DFT results

Calculations on BiSbTe₃ (R3m) with r2SCAN yield a r2SCAN λep at a hole doping of 0.05 h⁺/atom of 0.332, an ω_log (r2SCAN, 0.05 holes/atom) of 7.3 meV, an anisotropic Tc at a doping of 0.05 holes per atom (r2SCAN) of 0.0 K and a r2SCAN superconducting transition temperature at a doping of 0.05 holes per atom of 0.0 K.